Simulation summary

Calculations on CsCaAs (space group P4/nmm, no. 129) with r²SCAN+rVV10 yield a Fröhlich polaron coupling constant αe of conduction-band electrons of 1.99, an electron Fröhlich polaron binding energy E_pol of 33.9 meV, a hole Fröhlich coupling constant α of 4.37, a large-polaron binding energy Ep (holes) of 77.1 meV, a zero-frequency permittivity ε(0) used in polaron modelling of 10.8 and an average LO phonon energy of 17 meV.
Calculations on Be2BrF3 (space group C2) with r2SCAN meta-GGA yield a Fröhlich polaron coupling constant αe of conduction-band electrons of 2.00, an electron Fröhlich polaron binding energy E_pol of 166.2 meV, a hole Fröhlich coupling constant α of 6.48, an average LO phonon energy of 81 meV, an electronic dielectric constant used for the polaron calculation of 2.13 and a zero-frequency permittivity ε(0) used in polaron modelling of 4.0.
Calculations on LiCaN (space group P4_2/mmc, no. 131) with r2SCAN meta-GGA yield a Fröhlich polaron coupling constant αe of conduction-band electrons of 0.94, an electron Fröhlich polaron binding energy E_pol of 57.1 meV, a hole Fröhlich coupling constant α of 1.49, a large-polaron binding energy Ep (holes) of 90.7 meV, an electronic dielectric constant used for the polaron calculation of 5.48 and a zero-frequency permittivity ε(0) used in polaron modelling of 14.9.
With r²SCAN+rVV10, we obtain for SbO(AsO4) (space group C2/c, no. 15) a Fröhlich polaron coupling constant αe of conduction-band electrons of 1.72, an electron Fröhlich polaron binding energy E_pol of 113.7 meV, a mp* (large electron polaron) of 0.601 m_e, a zero-frequency permittivity ε(0) used in polaron modelling of 8.0 and an average LO phonon energy of 65 meV.
With r2SCAN meta-GGA, we obtain for NaBi3O4I2 (space group Amm2, no. 38) a Fröhlich polaron coupling constant αe of conduction-band electrons of 2.33, an electron Fröhlich polaron binding energy E_pol of 76.0 meV, an average LO phonon energy of 32 meV and an electronic dielectric constant used for the polaron calculation of 5.78.
With r2SCAN meta-GGA, we obtain for AuReO4 (space group Cmcm, no. 63) a Fröhlich polaron coupling constant αe of conduction-band electrons of 1.47, an electron Fröhlich polaron binding energy E_pol of 81.1 meV, a hole Fröhlich coupling constant α of 1.06 and a large-polaron binding energy Ep (holes) of 58.8 meV.
With r²SCAN+rVV10, we obtain for CsYTe2 (space group P3m1, no. 156) a Fröhlich polaron coupling constant αe of conduction-band electrons of 1.68, an electron Fröhlich polaron binding energy E_pol of 34.2 meV, an average LO phonon energy of 20 meV and a zero-frequency permittivity ε(0) used in polaron modelling of 11.3.
Calculations on Li6BeO4 (space group Cmcm) with r2SCAN meta-GGA yield a Fröhlich polaron coupling constant αe of conduction-band electrons of 2.29, an electron Fröhlich polaron binding energy E_pol of 231.5 meV, a mp* (large electron polaron) of 1.195 m_e, a large-polaron binding energy Ep (holes) of 502.7 meV and an electronic dielectric constant used for the polaron calculation of 2.74.
Calculations on Ba2MgP2 (space group Ibam, no. 72) with r²SCAN+rVV10 yield a Fröhlich polaron coupling constant αe of conduction-band electrons of 1.11, an electron Fröhlich polaron binding energy E_pol of 32.8 meV, a hole Fröhlich coupling constant α of 1.17, a large-polaron binding energy Ep (holes) of 34.7 meV, an average LO phonon energy of 29 meV and a zero-frequency permittivity ε(0) used in polaron modelling of 19.9.
Calculations on NaMgP (space group P4/nmm, no. 129) with r2SCAN meta-GGA yield a Fröhlich polaron coupling constant αe of conduction-band electrons of 1.41, an electron Fröhlich polaron binding energy E_pol of 41.4 meV, a hole Fröhlich coupling constant α of 2.42, a large-polaron binding energy Ep (holes) of 71.6 meV, an average LO phonon energy of 28 meV and an electronic dielectric constant used for the polaron calculation of 5.92.
With r2SCAN meta-GGA, we obtain for YAu3F6 (space group P-31m, no. 162) a Fröhlich polaron coupling constant αe of conduction-band electrons of 2.34, an electron Fröhlich polaron binding energy E_pol of 88.8 meV, a hole Fröhlich coupling constant α of 2.39, a large-polaron binding energy Ep (holes) of 93.9 meV, an average LO phonon energy of 37 meV and an electronic dielectric constant used for the polaron calculation of 4.16.
With r2SCAN meta-GGA, we obtain for double perovskite Ba2LuSbO6 a Fröhlich polaron coupling constant αe of conduction-band electrons of 1.93, an electron Fröhlich polaron binding energy E_pol of 112.4 meV, a hole Fröhlich coupling constant α of 5.06, a large-polaron binding energy Ep (holes) of 308.9 meV, an electronic dielectric constant used for the polaron calculation of 4.03 and a zero-frequency permittivity ε(0) used in polaron modelling of 20.3.
With r2SCAN meta-GGA, we obtain for MgB2C2 (space group Pnnm, no. 58) a Fröhlich polaron coupling constant αe of conduction-band electrons of 0.60, an electron Fröhlich polaron binding energy E_pol of 46.2 meV, a hole Fröhlich coupling constant α of 0.65, a large-polaron binding energy Ep (holes) of 50.3 meV, an average LO phonon energy of 77 meV and an electronic dielectric constant used for the polaron calculation of 7.71.
Calculations on vacancy-ordered double perovskite Rb2HfBr6 (space group Fm-3m) with r²SCAN+rVV10 yield a Fröhlich polaron coupling constant αe of conduction-band electrons of 7.02, a hole Fröhlich coupling constant α of 6.45, a zero-frequency permittivity ε(0) used in polaron modelling of 7.3 and an average LO phonon energy of 15 meV.
Calculations on Zn5Sb2Br4 (space group P31m, no. 157) with r²SCAN+rVV10 yield a Fröhlich polaron coupling constant αe of conduction-band electrons of 0.82, an electron Fröhlich polaron binding energy E_pol of 16.4 meV, a hole Fröhlich coupling constant α of 1.68, a large-polaron binding energy Ep (holes) of 33.7 meV, an average LO phonon energy of 20 meV and a zero-frequency permittivity ε(0) used in polaron modelling of 9.1.